Simulation summary

Task: estimate the r2SCAN result for KTmAgO2 (P2/m) (remark: 4f moments left out).
Answer: net magnetic moment μ 0.00 μB/atom

Q: What does PBEsol give for ZnPbBi2 (P4/mmm)?
A: The formation enthalpy is 0.13 eV/atom.